Simulation summary

With vdW-DF-cx, we obtain for AgZn2GaO4 (#40) (remark: doubtful: it includes the strain energy of another functional's geometry) a configurational energy (I-42m ordering taken as zero) of 44.15 meV atom⁻¹.
Calculations on BaHgF6 (#166) with r²SCAN yield a Hg spin moment magnitude (with SOC) of 0.55 μB and a F spin moment magnitude (with SOC) of 0.21 μB.